Task: estimate the DFT (r2SCAN) result for FeNiIr2 (I-4m2).
Answer: free-carrier plasma energy without interband screening 4.00 eV, lowest principal unscreened plasma frequency 3.75 eV, localised surface plasmon Q factor (−ε_1/ε_2) for 633 nm light 0.04, fraction of incident sunlight absorbed by an opaque specimen 32 %, luminous transmittance T_lum for a 10 nm thin film 8 % and spectral extent of optical hyperbolicity 0.00 eV

Q: What does DFT (r2SCAN) give for CaNi2Cu (R3m)?
A: The free-carrier plasma energy without interband screening is 4.75 eV, the lowest principal unscreened plasma frequency is 3.19 eV, the lowest-energy plasmon is 8.41 eV, the localised surface plasmon Q factor (−ε_1/ε_2) for 633 nm light is 0.27, the fraction of incident sunlight absorbed by an opaque specimen is 44 % and the luminous transmittance T_lum for a 10 nm thin film is 30 %.

Task: estimate the DFT (r2SCAN) result for La3IrAl3Sn2 (P-62m).
Answer: free-carrier plasma energy without interband screening 2.56 eV, lowest principal unscreened plasma frequency 2.40 eV, lowest-energy plasmon 13.42 eV, fraction of incident sunlight absorbed by an opaque specimen 50 %, luminous transmittance T_lum for a 10 nm thin film 21 % and spectral extent of optical hyperbolicity 0.00 eV

Q: What does DFT (r2SCAN) give for ZrNb2Sb (Cmcm)?
A: The free-carrier plasma energy without interband screening is 3.40 eV, the lowest principal unscreened plasma frequency is 2.40 eV, the lowest-energy plasmon is 19.23 eV, the fraction of incident sunlight absorbed by an opaque specimen is 42 %, the luminous transmittance T_lum for a 10 nm thin film is 22 % and the spectral extent of optical hyperbolicity is 0.00 eV.